First-principles data

In4LaSr2B4N4 (P-6m2) was studied in r²SCAN, where its ΔE_f equals -0.9 eV per atom.
cubic SrSi2 was studied in r²SCAN, where its one-dimensional rms displacement of Sr atoms at 298 K equals 0.107 Å and its one-dimensional rms displacement of Si atoms at 298 K equals 0.092 Å.
The (211) surface of K2GeSe3 (P-1) was studied in r²SCAN, where its surface energy per unit area equals 0.1 J/m².
Within r²SCAN, the (010) surface of YPdZn2 (Cmcm) (ending in Y over 2 Zn) is found to have a surface energy per unit area of 1.2 J/m².
A neutral arsenic-site vacancy in RuAsO4 (I4_1md) (relative to the pure elements, supercell of 24 atoms) was studied in r²SCAN, where its defect formation energy equals 2.9 eV.
Within r²SCAN, Au4TiSc (P4/mmm) (remark: metallic, and in good metals electrons carry most of the heat) is found to have a Pugh's ratio B/G of 2.96, a longitudinal sound velocity of 3.94 km/s, a speed of sound (transverse waves) of 1.90 km/s, an average speed of sound of 2.14 km/s, a θ_D of 245 K and a theoretical minimum κ_L of 0.64 W m-1 K-1.
Within r²SCAN, SnNi6S2 (I4mm) is found to have a V/N of 13 Å^3/atom.
A neutral Ga-on-Mn antisite in MnPd3Ga2 (P4/mmm) (24-atom cell, from the pure elements) was studied in r²SCAN, where its defect formation energy equals -0.2 eV.
C12H8CdN2O4S (P-42_1m) was studied in r²SCAN+SOC, where its spin splitting ΔE_VB equals 0.00 meV and its magnitude of the conduction-band spin splitting equals 0.00 meV.
Within PBEsol, the (11-20) surface of PtTmP (P-6m2) (4.1-Å-thick slab) is found to have a density of states within about 0.2 eV of the Fermi energy of 3.075 states/eV per atom, a spin polarisation near the Fermi level of -85.10 % and a largest atomic spin magnetic moment of 1.371 Bohr magnetons.
HgCd2Te3 (Cc) (at 300 K) was studied in r²SCAN+rVV10, where its cubic-to-harmonic force ratio in percent at classical thermal displacements equals 25 and its percent 4-phonon contribution to τ⁻¹ of heat-carrying phonons equals 34.
Within r²SCAN+rVV10, BiY2P (R-3m) is found to have a ΔE_f of -1.5 eV per atom.
Within r²SCAN with HSE06 band edges, Si on Sb's site in Bi2CuSbO6 (P21/c) (in the growth that favours it most) (remark: further charges may be stable) is found to have an E_form at the VBM (q = +1) of 2.77 eV and an E_form at the VBM (q = -1) of 2.47 eV.
Within r²SCAN+U, RbNaNpCl5 (C2/c) is found to have a mean Bader charge on rubidium atoms of 0.90 e, a mean Bader charge on sodium atoms of 0.89 e, a mean Bader charge on neptunium atoms of 2.12 e and a mean Bader charge on chlorine atoms of -0.78 e.
RhF4 (Fdd2) (at 300 K) was studied in r²SCAN, where its phononic part of the thermal conductivity for heat flow along the crystallographic a axis equals 4.9 W m-1 K-1, its lattice thermal conductivity along the b axis equals 6.8 W m-1 K-1 and its lattice thermal conductivity along the c axis equals 3.1 W m-1 K-1.
Within r²SCAN+rVV10, NbTl2CsBr8 (P2/m) is found to have a conduction-band effective mass at 8° from the normal to the (001) plane of 1.3 m₀, an effective mass m_n* for electrons 8° away from the a axis of 2.1 m₀ and an electron effective mass along b of 6.8 m₀.
BaPtP2O8 (C2/m) (temperature: 300 K) was studied in r²SCAN, where its median v_g (heat carriers) equals 2.4 km/s.
YVOSe2 (C2/m) (at 300 K) was studied in r²SCAN, where its cubic-to-harmonic force ratio in percent at classical thermal displacements equals 17, its percent 4-phonon contribution to τ⁻¹ of heat-carrying phonons equals 8 and its Wigner coherence term as a percentage of total κ_L equals 6.
Ta2O5 (100) with an AlAs (110) overlayer was studied in r²SCAN+rVV10 with HSE06 band edges, where its VBM of AlAs relative to Ta2O5 equals 3.48 eV and its CBM of AlAs relative to Ta2O5 equals 0.77 eV.
Cu3SiS4 (I-42m) was studied in r²SCAN, where its maximum ρλ over the transport axes equals 24.0 ×10⁻¹⁶ Ω m².
CuCaF4 (I4/mcm) was studied in r²SCAN, where its number of 3d electrons per copper atom in filled states equals 9.1, its band center ε_3d − E_VBM of occupied Cu states equals -1.41 eV, its number of 2p electrons per fluorine atom in filled states equals 5.7 and its band center ε_2p − E_VBM of occupied F states equals -3.34 eV.
Within r²SCAN+rVV10 with HSE06 band edges, Mg3NF3 (100) with a CdGeAs2 (100) overlayer is found to have a VBM of CdGeAs2 relative to Mg3NF3 of 2.72 eV and a CBM of CdGeAs2 relative to Mg3NF3 of -2.30 eV.
ZrHfSeS5 (Pm) (temperature: 300 K) was studied in r²SCAN+rVV10, where its cubic-to-harmonic force ratio in percent at classical thermal displacements equals 16, its percent 4-phonon contribution to τ⁻¹ of heat-carrying phonons equals 7 and its Wigner coherence term as a percentage of total κ_L equals 1.
wurtzite-derived Mg2SbN3 (-0.8% uniaxial strain parallel to [001]) was studied in PET-OMat-S (machine-learned potential), where its V/N equals 14 Å^3/atom.
Within r²SCAN+SOC, free carriers (electrons) in sodalite-type Mg4P6N12S is found to have a largest ratio of power factor to scattering time at room temperature of 2.8 ×10¹⁰ W/(m K² s), a largest ratio of power factor to scattering time at 600 K of 7.5 ×10¹⁰ W/(m K² s) and a largest ratio of power factor to scattering time at 900 K of 18 ×10¹⁰ W/(m K² s).
Within r²SCAN, V3MgSi2O8 (R-3m) is found to have a net magnetic moment μ of 0.0 μB per atom.
Within r²SCAN, CuRh5Ni6 (Cmmm) is found to have a Cu atomic magnetic moment μ(Cu) of 0.09 Bohr magnetons.
amorphous N37C35Si28 at 3.314 g/cm³ was studied in r²SCAN+rVV10 (remark: a learned potential made the glass), where its E equals 363 GPa, its mean coordination number (MCN) equals 3.54, its average nearest-neighbor bond length equals 1.655 Å, its energy of formation equals -0.298 eV per atom and its mean normal stress (positive in compression) equals 15 GPa.
Ti4W2Si3C3 (C2/c) was studied in r²SCAN, where its imaginary part of the interband dielectric function at 3 eV equals 15 and its imaginary part of the interband dielectric function at 5 eV equals 13.
Within r²SCAN+rVV10, Ba2GeSe2S2 (P2_1/m) (temperature: 600 K) is found to have a frequency ω at which the normalized cumulative κ_L reaches 50% of 31 1/cm and a frequency ω at which the normalized cumulative κ_L reaches 90% of 80 1/cm.
Within r²SCAN+rVV10, TiO2 (100) (P4_2/mnm)/Zn2V2O7 (110), coincidence cell 2 is found to have a W_sep of 0.904 J/m², a closest atomic contact across the interface of 1.88 Å and a potential step due to the interface dipole of 0.118 eV.
GeGa2S4 (I-4m2) was studied in optB88-vdW, where its density of states within about 0.2 eV of the Fermi energy equals 0.222 states/eV per atom.